DFT results

zinc-blende ZnPo; Boltzmann transport at a constant relaxation time (r2SCAN's bands fitted to HSE06's, with spin-orbit coupling); p-type PF_max (300 K, τ = 10 fs): 3.6 μW/(cm K²); p-type PF_max (best axis, 300 K, τ = 10 fs): 3.6 μW/(cm K²); S (undoped, T = 300 K): -69 μV K⁻¹; hole conductivity effective mass m*_c (p = 10²⁰ cm⁻³, T = 300 K): 0.45 m₀; p-type Seebeck coefficient S (CRTA, p = 10²⁰ cm⁻³, T = 300 K): 73 μV K⁻¹; best-to-worst-axis S²σ ratio at room temperature, at the hole concentration that maximizes the best-axis S²σ: 1.0